1. trigonal HfNbMo₂N₄ (P3m1): GGA-PBEsol (remark: without LO-TO splitting) ω_max(Γ) 644 cm-1
2. YHf3Zr2N6 (C2/m): r²SCAN D(EF) 0.26 per eV per atom
3. K4Ti3S14 (C2/c): r²SCAN elastic constant C11 42.0 GPa, elastic constant C12 7.8 GPa, elastic constant C13 19.4 GPa, elastic constant C22 36.9 GPa, elastic constant C23 13.7 GPa, elastic constant C33 33.6 GPa
4. L12 Pt₃Pb (Pm-3m): PET-MAD-S 1.6 (machine-learned potential) lowest ω_opt(Γ) (< 0 if imaginary) 76.03 cm-1
5. monoclinic Hf₂RhIrAs₂ (Pm), tin on the arsenic site, Wyckoff site 1b, x = 0.62, y = 0.5, z = 0.38: r2SCAN with HSE06 band edges acceptor ionization energy (0/−) 0.01 eV, Ec − ε(0/−) 0.55 eV
6. rhombohedral Ni₂FeSnO₆ (R3): r2SCAN+U N_3d(EF) of Ni in states/(eV·Ni atom) 0.27, N_3d(EF) of Fe in states/(eV·Fe atom) 0.072, N_5s(EF) of Sn in states/(eV·Sn atom) 0.001, N_5p(EF) of Sn in states/(eV·Sn atom) 0.009, N_2p(EF) of O in states/(eV·O atom) 0.20
7. B2 RhIn, -3% equibiaxial strain in (001): HSE mean density of states in a window of roughly ±0.2 eV centred on EF 0.241 states/eV per atom, Fermi velocity averaged over the Fermi surface 9.063 10⁵ m/s, direction-averaged in-plane stress σip (positive for tension) -1.444 GPa
8. Cs4La3NpS8 (R-3m): r2SCAN+rVV10 effective hole mass parallel to the ab plane 2.8 mₑ, c-axis hole effective mass 33 mₑ
9. Pt(001) in contact with TiO₂(101) (rutile type): r2SCAN+rVV10 with HSE06 band edges Schottky barrier height for electrons 1.03 eV [experimental value: Pt on TiO2: Schottky barrier for electrons = 0.73 eV (8 nm thin film, I-V)]
10. trigonal Ti₂Nb₂Cu₃ (P3m1): r2SCAN+SOC (remark: doubtful: it includes the strain energy of another functional's geometry) formation energy from the elements 0.0 eV/atom
11. monoclinic NiGa₂CrO₆ (C2/c), at T = 300 K: r2SCAN+U lattice heat conductivity 18 W/m·K, κL (isotopically pure) 18 W/m·K, lattice thermal conductivity κL for 100 nm grains 8.5 W/m·K, lattice contribution to the thermal diffusivity 6.2 mm²/s, volumetric heat capacity at constant volume 2.93 MJ/(m³ K), heat-capacity-weighted anharmonic phonon linewidth as a percentage of frequency 0.91
12. Sr2Mg4GaSn3 (P-4m2): r²SCAN D(EF) 0.32 per eV per atom
13. SrMnF4 (I41/a): r2SCAN+U total magnetic moment per atom 0.0 μB per atom
14. cubic Ba₄SiP₄ (P-43n): r2SCAN+rVV10 Ba phonon band center 81 cm-1, Si phonon band center 324 cm-1, P phonon band center 211 cm-1
15. hexagonal Re₆IrPd (P-6m2): r²SCAN distance between nearest rhenium atoms 2.65 Å, nearest-neighbour Re–Ir distance 2.75 Å, nearest-neighbour Re–Pd distance 2.75 Å
16. monoclinic CaFeO₂Cl (C2/m): r2SCAN+U mean Ca on-site force constant 112 N/m, mean Fe on-site force constant 283 N/m, mean O on-site force constant 194 N/m, mean Cl on-site force constant 50 N/m
17. monoclinic AsSe₂ (C2/m), hole-type charge carriers: r2SCAN + SOC (remark: The undoped crystal's own electrons and holes change the coefficient by 10 μV/K or more up to 10¹⁹ per cm³ at 900 K, and the second set's often at heavier doping and lower temperature too. Those values hang on the gap, and on giving electrons and holes the same relaxation time. r2SCAN usually makes a gap too narrow. HSE06 gives these bands a gap of 1.08 eV) Seebeck coefficient at 900 K and a carrier concentration of 1e+18 cm⁻³ 152 μV/K, Seebeck coefficient at 900 K and a carrier concentration of 1e+19 cm⁻³ 489 μV/K, Seebeck coefficient at 900 K and a carrier concentration of 1e+20 cm⁻³ 323 μV/K, Seebeck coefficient at 900 K and a carrier concentration of 1e+21 cm⁻³ 141 μV/K
18. tetragonal MgIrNbO₆ (P4₂nm): r²SCAN bulk-to-shear modulus ratio 2.14, longitudinal sound velocity vL 6.83 km s⁻¹, shear sound velocity 3.67 km s⁻¹, average sound velocity 4.09 km s⁻¹, ΘD 546 K, κph,min 1.6 W/m·K
19. hexagonal YNi₂ (P6/mmm), (10-11) surface: r²SCAN surface energy γ 1.4 J/m^2
20. orthorhombic Ba₂YAlO₅ (Imma), lattice fixed to that of Ba₂InAlO₅: SCAN0 computed band gap 5.6 eV
21. tetragonal Ca₂MnIr₃Si₄ (P-4m2): r²SCAN total magnetic moment per atom 0.0 μB per atom
22. AlAsP (43.75% P)–InGaP (37.5% In) heterointerface on AlAs₀.₅₆₂₅P₀.₄₃₇₅(001): HSE06 + SOC band offset CBM(In₀.₃₇₅Ga₀.₆₂₅P) − CBM(AlAs₀.₅₆₂₅P₀.₄₃₇₅) 0.341 eV, band offset VBM(AlAs₀.₅₆₂₅P₀.₄₃₇₅) − VBM(In₀.₃₇₅Ga₀.₆₂₅P) -0.302 eV, computed band gap Eg of AlAs₀.₅₆₂₅P₀.₄₃₇₅ 2.038 eV, computed band gap Eg of In₀.₃₇₅Ga₀.₆₂₅P 2.077 eV
23. Pt(001) in contact with Ti-terminated orthorhombic perovskite-structured CaTiO₃(010): r2SCAN+rVV10 with HSE06 band edges Schottky barrier height for electrons 1.23 eV
24. tetragonal Si₃CGe₂ (I-4m2): HSEsol (remark: without LO-TO splitting) ω_max(Γ) 612 cm-1
25. cubic Ba₂MgTaO₆ (Fm-3m): r²SCAN imaginary part of the interband dielectric function at 0.5 eV 6.2, imaginary part of the interband dielectric function at 0.75 eV 3.2, imaginary part of the interband dielectric function at 1 eV 0.99, imaginary part of the interband dielectric function at 1.25 eV 0.45, imaginary part of the interband dielectric function at 1.5 eV 0.34, imaginary part of the interband dielectric function at 2 eV 0.11
26. cubic Cs₂TiCl₆ (Fm-3m), conduction electrons: r2SCAN + SOC Seebeck coefficient at 600 K and a carrier concentration of 1e+18 cm⁻³ -803 μV/K, Seebeck coefficient at 600 K and a carrier concentration of 1e+19 cm⁻³ -605 μV/K, Seebeck coefficient at 600 K and a carrier concentration of 1e+20 cm⁻³ -406 μV/K, Seebeck coefficient at 600 K and a carrier concentration of 1e+21 cm⁻³ -209 μV/K
27. FeCr2O4 (Cmcm): r2SCAN+U largest local spin moment inside an integration sphere 3.46 μ_B, relative energy of the lowest-lying non-altermagnetic spin structure (lowest altermagnet taken as zero) -34 meV per magnetic atom
28. monoclinic LuBi₇Sb₈O₃₂ (C2): r²SCAN total magnetic moment per atom 0.0 μB per atom
29. RbSc5Te8 (C2/m), at 300 K: r2SCAN+rVV10 κL ∥ a (within one 100 nm grain) 0.61 W/m·K, lattice thermal conductivity κL of an individual 100 nm crystallite along the b axis 1.4 W/m·K, intragranular κ_lat along the c axis (grain size 100 nm) 0.51 W/m·K
30. tetragonal MgRhPd₂B (P4/mmm): r²SCAN real dielectric function ε1(633 nm) -0.88, imaginary dielectric function ε2(633 nm) 36
31. monoclinic LiLaSe₂ (P2₁/c): r²SCAN formation energy from the elements -2.0 eV/atom
32. monoclinic BaYFe₄O₇ (C2): r2SCAN+U number of electrons in occupied 2p states per O atom 5.2, O 2p-band center vs. VBM (occupied states) -4.03 eV